crystal; space group; theory; density of states at the Fermi level [per eV per atom]
Co4Y5Si10; P4/mbm, No. 127; r2SCAN meta-GGA; 0.43
Mo6Nb5Ti; Immm, No. 71; r2SCAN meta-GGA; 0.75
Ni13Y3B2; P6/mmm, No. 191; r2SCAN meta-GGA; 0.51
AmBa4O5; I4, No. 79; r2SCAN meta-GGA; 0.17
ZnPdRu2Sc4; R-3m, No. 166; r2SCAN meta-GGA; 0.55
CaCo3Pd4O12; Im-3; r²SCAN+U; 0.37
Mn10ZnN8; C2/m, No. 12; r2SCAN meta-GGA; 0.35
Hf2AuAl3; Fmmm; r2SCAN meta-GGA; 0.28